Computed values

According to DFT-LDA, VMnCsF₆ (space group P3̄1m) (remark: doubtful: it includes the strain energy of another functional's geometry) has an energy relative to the P312 ordering of 36.92 meV atom⁻¹.